Computed values

| Compound | Symmetry | Functional | Magnetization M [μ_B/atom] |
|---|---|---|---|
| SrMg₁₄VO₁₆ | Pmmm | r2SCAN+U | 0.00 |